Simulation summary

- FrBePO4 (Pnma): DFT-r2SCAN closest P–O contact distance 1.53 Å, closest Be–O contact distance 1.61 Å, closest Fr–O contact distance 3.16 Å